Calculations on Ba3Cu2O4F2 [I4/mmm] with DFT-r2SCAN yield a splitting between the top valence band and the next same-spin band of 0.00 eV.